First-principles data

Calculations on MnPdBr6 in #12 with r2SCAN+U+rVV10 yield an energy above the hull (EAH) of 71 meV atom⁻¹ and a mass per unit volume of 4.99 g/cm^3.
With r2SCAN+U+rVV10, we obtain for TlCdFe2Cl8 in #1 an energy above the hull (EAH) of 69 meV atom⁻¹, a mass per unit volume of 3.61 g/cm^3 and a formation energy per atom including spin-orbit coupling of -1.117 eV atom⁻¹.
With r2SCAN+rVV10, we obtain for RaLaAgTe3 in #63 an energy above the hull (EAH) of 0.0 meV atom⁻¹, a cohesive energy of 4.30 eV atom⁻¹, a mass per unit volume of 6.73 g/cm^3 and a formation energy per atom including spin-orbit coupling of -1.529 eV atom⁻¹.
With r2SCAN+U, we obtain for Cr2WF8 in #2 an energy above the hull (EAH) of 191 meV atom⁻¹ and a mass per unit volume of 5.10 g/cm^3.
With r2SCAN+U, we obtain for InRhPuO6 in #163 an energy above the hull (EAH) of 151 meV atom⁻¹ and a mass per unit volume of 8.29 g/cm^3.
With r2SCAN+rVV10, we obtain for Ag2CdSiTe3S in #8 an energy above the hull (EAH) of 63 meV atom⁻¹, a cohesive energy of 3.14 eV atom⁻¹, a mass per unit volume of 5.64 g/cm^3 and a formation energy per atom including spin-orbit coupling of -0.249 eV atom⁻¹.
With r2SCAN+U, we obtain for ScCrTaO6 in #102 an energy above the hull (EAH) of 84 meV atom⁻¹, a mass per unit volume of 6.26 g/cm^3 and a formation energy per atom including spin-orbit coupling of -2.993 eV atom⁻¹.
Calculations on WO2F in #15 with r2SCAN+U yield an energy above the hull (EAH) of 60 meV atom⁻¹ and a mass per unit volume of 6.59 g/cm^3.
Calculations on Rb3Cr2PuSe6 in C2/m with r2SCAN+rVV10 yield an energy above the hull (EAH) of 45 meV atom⁻¹, a cohesive energy of 3.79 eV atom⁻¹, a mass per unit volume of 5.59 g/cm^3 and a formation energy per atom including spin-orbit coupling of -1.292 eV atom⁻¹.
Calculations on KEuIrH6 in #216 with r²SCAN yield an energy above the hull (EAH) of 0.0 meV atom⁻¹, a cohesive energy of 3.30 eV atom⁻¹, a mass per unit volume of 5.71 g/cm^3 and a formation energy per atom including spin-orbit coupling of -0.614 eV atom⁻¹.
Calculations on C4H14Na2O9S4 in Pc with r2SCAN+rVV10 yield an energy above the hull (EAH) of 80 meV atom⁻¹, a cohesive energy of 4.02 eV atom⁻¹ and a mass per unit volume of 1.89 g/cm^3.
Calculations on RbLiY2Se4 in #63 with r2SCAN+rVV10 yield an energy above the hull (EAH) of 19 meV atom⁻¹, a cohesive energy of 4.73 eV atom⁻¹ and a mass per unit volume of 4.58 g/cm^3.
With r2SCAN+rVV10, we obtain for Ba3CeMgS6 in #167 an energy above the hull (EAH) of 0.0 meV atom⁻¹, a cohesive energy of 5.11 eV atom⁻¹ and a mass per unit volume of 4.43 g/cm^3.
With r²SCAN, we obtain for Sr3CrN4 in #31 an energy above the hull (EAH) of 169 meV atom⁻¹, a cohesive energy of 4.42 eV atom⁻¹ and a mass per unit volume of 4.24 g/cm^3.
With r²SCAN, we obtain for barium hexafluorohafnate (BaHfF6) in #225 an energy above the hull (EAH) of 74 meV atom⁻¹, a cohesive energy of 5.83 eV atom⁻¹, a mass per unit volume of 3.66 g/cm^3 and a formation energy per atom including spin-orbit coupling of -4.116 eV atom⁻¹.
With r2SCAN+rVV10, we obtain for Li2YPuTe4 in #10 an energy above the hull (EAH) of 5 meV atom⁻¹, a cohesive energy of 4.09 eV atom⁻¹, a mass per unit volume of 6.12 g/cm^3 and a formation energy per atom including spin-orbit coupling of -1.407 eV atom⁻¹.